Computed values

When K3BaSbTe (P-6m2) (element: Ba) is calculated with r2SCAN, harmonic, the upper-to-lower edge frequency ratio of the lowest phonon band gap (r2SCAN, 1 if no gap) is 1.05, the zero-point energy (ZPE) calculated with r2SCAN is 15.5 meV atom⁻¹, the r2SCAN phonon entropy Sph(298 K) is 303.0 J/(mol K), the barium phonon band centre ωav (r2SCAN) is 73 cm⁻¹ and the mean force constant of Ba (r2SCAN) is 55 N/m.
When LuIr2BeB (lutetium iridium beryllium boride) (I4mm) (element: Ir) is calculated with r2SCAN, harmonic, the upper-to-lower edge frequency ratio of the lowest phonon band gap (r2SCAN, 1 if no gap) is 1.63, the zero-point energy (ZPE) calculated with r2SCAN is 50.7 meV atom⁻¹, the r2SCAN phonon entropy Sph(298 K) is 136.0 J/(mol K), the iridium phonon band centre ωav (r2SCAN) is 145 cm⁻¹, the mean force constant of Ir (r2SCAN) is 286 N/m and the single-axis r.m.s. atomic displacement √⟨u²⟩ of Ir at T = 0 K (r2SCAN meta-GGA) is 0.0266 Å.
We ran r2SCAN, harmonic on intermetallic K3Pd4Au11 (P6/mmm) (at: L) and found that its upper-to-lower edge frequency ratio of the lowest phonon band gap (r2SCAN, 1 if no gap) is 1, its zero-point energy (ZPE) calculated with r2SCAN is 19.1 meV atom⁻¹, its r2SCAN phonon entropy Sph(298 K) is 821 J/(mol K) and its lowest phonon frequency at the L point (r2SCAN, negative values indicate imaginary modes) is 15 cm⁻¹.
We ran r2SCAN, harmonic on Li2PtNbO2 (lithium platinum niobium oxide) (P-6m2) and found that its upper-to-lower edge frequency ratio of the lowest phonon band gap (r2SCAN, 1 if no gap) is 1, its zero-point energy (ZPE) calculated with r2SCAN is 63.0 meV atom⁻¹ and its r2SCAN phonon entropy Sph(298 K) is 118.2 J/(mol K).
We ran r2SCAN, harmonic on intermetallic Ca2Pd2Zn (Immm) (element: Zn) and found that its upper-to-lower edge frequency ratio of the lowest phonon band gap (r2SCAN, 1 if no gap) is 1, its zero-point energy (ZPE) calculated with r2SCAN is 24.7 meV atom⁻¹, its r2SCAN phonon entropy Sph(298 K) is 192.0 J/(mol K), its zinc phonon band centre ωav (r2SCAN) is 134 cm⁻¹, its mean force constant of Zn (r2SCAN) is 80 N/m and its single-axis r.m.s. atomic displacement √⟨u²⟩ of Zn at T = 0 K (r2SCAN meta-GGA) is 0.0485 Å.
When half-Heusler HfIrSb is calculated with r2SCAN, harmonic, the upper-to-lower edge frequency ratio of the lowest phonon band gap (r2SCAN, 1 if no gap) is 1, the zero-point energy (ZPE) calculated with r2SCAN is 26.8 meV atom⁻¹ and the r2SCAN phonon entropy Sph(298 K) is 107.4 J/(mol K).
When LiAl(BH4)4 (P-4) is calculated with r2SCAN+rVV10, harmonic, the upper-to-lower edge frequency ratio of the lowest phonon band gap (r2SCAN, 1 if no gap) is 1.02, the zero-point energy (ZPE) calculated with r2SCAN is 206.3 meV atom⁻¹, the r2SCAN phonon entropy Sph(298 K) is 207 J/(mol K) and the CV(298 K) from r2SCAN harmonic phonons is 216 J/(mol K).
We ran r2SCAN+D4, harmonic on Cd(OH)2 (Pmn21) and found that its upper-to-lower edge frequency ratio of the lowest phonon band gap (r2SCAN, 1 if no gap) is 1.23, its zero-point energy (ZPE) calculated with r2SCAN is 155.1 meV atom⁻¹, its r2SCAN phonon entropy Sph(298 K) is 93.0 J/(mol K) and its CV(298 K) from r2SCAN harmonic phonons is 78.5 J/(mol K). In experiments on Cd(OH)2 (P-3m1), the standard entropy is 96.2 J/(mol K) (298.15 K, precipitated).
We ran r2SCAN+rVV10, harmonic on BaAg2S2 (P-3m1) (element: Ba) and found that its upper-to-lower edge frequency ratio of the lowest phonon band gap (r2SCAN, 1 if no gap) is 1.34, its zero-point energy (ZPE) calculated with r2SCAN is 24.0 meV atom⁻¹, its r2SCAN phonon entropy Sph(298 K) is 211.0 J/(mol K), its CV(298 K) from r2SCAN harmonic phonons is 119.5 J/(mol K), its barium phonon band centre ωav (r2SCAN) is 96 cm⁻¹ and its single-axis r.m.s. atomic displacement √⟨u²⟩ of Ba at T = 298 K (r2SCAN with van der Waals correction) is 0.100 Å.